PBEsol gives Pb2MnNSb (P4/mmm) (remark: not the ground state) a total magnetic moment of 3.64 μB/formula unit.

r²SCAN predicts that orthorhombic CrCo₇Rh (Imm2, no. 44) (remark: doubtful: the cells may be in different spin or electronic states, so their differences needn't come from the stated change; another spin order may be lower) has a total magnetic moment of 10.02 μB/formula unit.

r2SCAN+rVV10 predicts that monoclinic vanadium(IV) telluride (C2/m, no. 12) has a total magnetic moment of 1.49 μB/formula unit.

PBEsol predicts that tetragonal MnFePtNi (P4mm, no. 99) (remark: another spin order may be lower) has a total magnetic moment of 7.23 μB/formula unit.

r2SCAN+rVV10 predicts that cubic HgPt₂Te₄ (Fd3̄m, no. 227) has a total magnetic moment of 0.00 μB/formula unit.

r²SCAN predicts that Sr3Cu2O5 (Immm) has a total magnetic moment of 0.00 μB/formula unit.

r²SCAN gives LiNiPt2 (Cmmm) a total magnetic moment of 0.00 μB/formula unit.

r²SCAN gives BiAsO4 (Pmn21) a total magnetic moment of 0.00 μB/formula unit.